formula, symmetry, theory, remark, mean discharge potential against lithium with a lower cut-off of 1.5 V from the random-phase approximation (RPA) [V]
YBi(BO3)2, R-3, "the RPA on a reaction (on r²SCAN's orbitals, with some energies from r²SCAN)", from its rivals, 2.45